DFT results

tetragonal Ti3Si (space group I-4) by r2SCAN → cell volume 520.6 Å³, number of formula units Z 8, volume per atom 16.27 Å³
cubic AlVO4 (space group F-43m) by PBEsol+U → cell volume 506.4 Å³, number of atoms in the cell 24
cubic Rb2PdH6 (space group Fm-3m) by PET-OMat-S+D3(BJ) (machine-learned potential) → cell volume 595.8 Å³, number of atoms in the cell 36
half-Heusler ScPdSb by MACE-MPA-0 (machine-learned potential) → cell volume 258.2 Å³, number of atoms in the cell 12
TaPtAl2 (space group Pmc21) by PBEsol → cell volume (8 atoms) 124.8 Å³
orthorhombic Mo2C by optB86b-vdW → cell volume (Z = 4) 148.7 Å³
orthorhombic Mo2N3 (space group Cmc21) by r2SCAN → cell volume (20 atoms) 339.6 Å³, volume per atom 16.98 Å³
YMg4Pt15 (space group P4/mmm) by r2SCAN → cell volume (20 atoms) 311.4 Å³
Sc2TiO (space group P63/mmc) by MACE-MPA-0 (machine-learned potential) → cell volume 127.9 Å³, number of atoms in the cell 8, volume per atom 15.99 Å³
hexagonal CoNi2Ge3 (space group P63/mmc) by r2SCAN → cell volume (12 atoms) 163.7 Å³, volume per atom 13.64 Å³
orthorhombic YGeH (space group Cmcm) by r2SCAN → cell volume (12 atoms) 187.2 Å³
trigonal Al3AsSe6 (space group P31m) by r2SCAN+rVV10 → cell volume 260.0 Å³, number of formula units Z 1
tetragonal Co2NiCu (space group P4mm) by PET-OMat-S (machine-learned potential) → cell volume (4 atoms) 44.23 Å³
monoclinic Pt2Ag8Au (space group C2/m) by r2SCAN → cell volume 370.3 Å³, number of formula units Z 2
tetragonal PbS2 (space group P42/mnm) by LDA → cell volume (6 atoms) 153.1 Å³
tetragonal NiGa2Se4 (space group I-4) by PBEsol → cell volume 311.3 Å³, number of atoms in the cell 14
monoclinic C10H18O5 (space group C2) by r2SCAN+rVV10 → cell volume 1032 Å³, number of atoms in the cell 132, volume per atom 7.820 Å³
tetragonal Sc2OS2 (space group P4/nmm) by SevenNet-0 (machine-learned potential) → cell volume (10 atoms) 175.2 Å³, volume per atom 17.52 Å³
Ta3Mo3CN5 (space group P2) by PET-OMAD-S (machine-learned potential) → cell volume (12 atoms) 123.8 Å³, volume per atom 10.32 Å³
beta-WB (space group Cmcm) by MS-B86bl → cell volume (8 atoms) 82.80 Å³
hexagonal MgAuGa2 (space group P63/mmc) by r2SCAN → cell volume (8 atoms) 146.6 Å³
rhombohedral In3Al4As3Sb4 (space group R3m) by PET-OMAD-S (machine-learned potential) → cell volume (hexagonal axes, Z = 3) 1203 Å³, volume per atom 28.64 Å³
monoclinic InAlSnO4 (space group C2/m) by r2SCAN+rVV10 → cell volume 1896 Å³, number of atoms in the cell 140
trigonal Ta4Al2CN (space group P-31m) by r2SCAN → cell volume 336.3 Å³, number of atoms in the cell 24
triclinic RbKFe2Br8 (space group P-1) by r2SCAN+U+rVV10 → cell volume (12 atoms) 431.8 Å³
Pt4AlGa3 (space group Im-3m) by vdW-DF3-opt2 → cell volume 238.2 Å³, number of formula units Z 2
rhombohedral Ca2CdWO6 (space group R3) by B1WC → cell volume (hexagonal axes) 388.3 Å³, number of formula units Z 3
monoclinic LuSc2Co3C6 (space group C2) by MACE-MPA-0 (machine-learned potential) → cell volume (Z = 2) 261.1 Å³, volume per atom 10.88 Å³
CuPt-ordered Ga2PAs by MACE-MPA-0 (machine-learned potential) → cell volume (hexagonal axes) 266.5 Å³, number of formula units Z 3, volume per atom 22.20 Å³
trigonal Pd7CuAg4 (space group P-3m1) by r2SCAN → cell volume 184.2 Å³, number of atoms in the cell 12, volume per atom 15.35 Å³
monoclinic Co2Pd3Pt4 (space group C2/m) by PBEsol → cell volume 251.7 Å³, number of formula units Z 2
trigonal Cs4BiTaBr12 (space group P-3m1) by PBE → cell volume 767.4 Å³, number of formula units Z 1